formula & symmetry & system & method & remark & calculated surface electronic gap [eV] \\
\hline
KNd$_{2}$CuS$_{4}$ (100) surface & Cmcm, No. 63 & outermost layer KNd$_{2}$CuS$_{4}$, subsurface KNd$_{2}$CuS$_{4}$ & r2SCAN & 4f levels left out & 1.06 \\
Ba2YGaTe5 & Cmc21 & (010) surface, ending in YTe over Te & r2SCAN+rVV10 & - & 0.45 \\
dinickel orthosilicate olivine (110) surface & - & outermost layer a half layer of Ni, subsurface 2 O, SiO, O, Ni, a half layer of Ni and Ni & r2SCAN+U & - & 1.33 \\
YBO$_{2}$Te (110) surface & Cmc2$_{1}$, No. 36 & outermost layer Te, subsurface Y & r2SCAN & - & 1.66 \\
simmonsite (Na$_{2}$LiAlF$_{6}$) & - & (010)-oriented surface, outermost layer F, subsurface F & r2SCAN & - & 6.99 \\